According to PET-OMat-S (machine-learned potential), Cu2PdSn (Fm-3m) has a volume of the unit cell of 242.2 Å³, a number of formula units Z of 4 and a volume per atom of 15.14 Å³.

According to DFT-PBEsol, AuCuIn2Te4 (I-42m) has a cell volume (Z = 2) of 496.5 Å³.

According to Stillinger-Weber (force field), ordered ZnS0.2Te0.8 (R3m) has a cell volume (hexagonal axes, 30 atoms) of 795.9 Å³ and a volume per atom of 26.53 Å³.

According to PET-OMAD-S (machine-learned potential), Pb3Sn3STe5 (Pmmm) has a cell volume of 373.3 Å³ and a number of formula units Z of 1.

According to r²SCAN+rVV10, Ca2Ag5Zn5 (Cmmm) has a unit cell volume of 450.5 Å³ and a number of atoms in the cell of 24.

At the optB86b-vdW level, Ta3Te2Se4 (P3m1) shows a cell volume V of 211.8 Å³ and a number of atoms in the cell of 9.

According to PET-OMAD-S (machine-learned potential), WVSiGe3 (Amm2) has a unit cell volume of 170.4 Å³ and a number of atoms in the cell of 12.

According to DFT-r2SCAN, Co2Ga3 (P-3m1) has a cell volume V of 67.40 Å³ and a number of formula units Z of 1.

According to r²SCAN+rVV10, Zn3Ga2GeSe4S4 (P-4) has a unit cell volume of 307.3 Å³, a number of formula units Z of 1 and a volume per atom of 21.95 Å³.

At the DFT-r2SCAN level, K3Sb (P63/mmc) shows a volume of the conventional unit cell (Z = 2) of 344.1 Å³ and a volume per atom of 43.01 Å³.

According to PET-OMat-S (machine-learned potential), PbSi5N8 (R-3m) has a volume of the unit cell (hexagonal axes) of 403.9 Å³ and a number of atoms in the cell of 42.

According to DFT-r2SCAN, In2Ga4P3Bi3 (P3m1) has a volume of the unit cell (12 atoms) of 333.1 Å³.

At the rev-vdW-DF2 level, Mo2S3Se (P2_1/m) shows a volume of the unit cell of 222.6 Å³, a number of formula units Z of 2 and a volume per atom of 18.55 Å³.

According to vdW-DF3-opt2, Cd2PtTe2Br4 (R-3m) has a cell volume (hexagonal axes, 27 atoms) of 767.3 Å³ and a volume per atom of 28.42 Å³.

According to DFT-r2SCAN, Tl2ZrCl4I2 (C2/m) has a unit cell volume of 602.2 Å³ and a number of formula units Z of 2.

According to DFT-HSE06, pyrochlore Y2Ge2O7 (Fd-3m) has a unit-cell volume (88 atoms) of 968.9 Å³.

At the DFT-PBEsol level, MgCd5Pt4Au2 (I4/mmm) shows a unit cell volume (24 atoms) of 406.6 Å³.

According to DFT-PBEsol, Nb2VPd12 (I4/m) has a cell volume of 440.7 Å³ and a number of atoms in the cell of 30.

According to DFT-PBEsol, SrCaC4N4S4 (C2) has a cell volume V of 494.3 Å³, a number of formula units Z of 2 and a volume per atom of 17.65 Å³.

At the DFT-r2SCAN level, Hf3W2Tc4Zn (P4/mmm) shows a unit cell volume of 164.0 Å³ and a number of formula units Z of 1.

At the DFT-r2SCAN level, BaErO2F (Pnma) shows a unit cell volume of 332.0 Å³ and a number of atoms in the cell of 20.

According to DFT-PBE, HfGeO4 (I41/a) has a unit cell volume (Z = 4) of 252.0 Å³.

According to DFT-r2SCAN, cubic GeTe has a unit-cell volume of 214.9 Å³ and a number of formula units Z of 4.

At the DFT-HSE06 level, ZrTiPd2Si2 (R3m) shows a cell volume V (hexagonal axes) of 314.7 Å³ and a number of atoms in the cell of 18.

At the r²SCAN+SOC level, ZnAl3 (Cmmm) shows a unit cell volume of 125.1 Å³ and a number of formula units Z of 2.

According to MACE-MPA-0 (machine-learned potential), Zr3TiO8 (Pmm2) has a volume of the unit cell of 138.3 Å³, a number of formula units Z of 1 and a volume per atom of 11.52 Å³.

According to DFT-r2SCAN, V4ZnSnC2 (P-6m2) has a unit cell volume (Z = 1) of 101.4 Å³.

According to DFT-r2SCAN, Y15AlZr16O56 (R-3m) has a volume of the unit cell (hexagonal axes, 264 atoms) of 3445 Å³.

According to PBE+D3(BJ), ZrVSe2Te2 (Pm) has a conventional cell volume (Z = 1) of 142.9 Å³ and a volume per atom of 23.81 Å³.

According to DFT-PBEsol, In2Ga2NSb3 (P3m1) has a volume of the unit cell of 211.0 Å³ and a number of atoms in the cell of 8.

At the LAK level, ZrTi2O (Cmmm) shows a volume of the conventional unit cell (8 atoms) of 123.5 Å³.

At the DFT-HSE06 level, MnSi2 (P4/mmm) shows a unit-cell volume (3 atoms) of 38.10 Å³.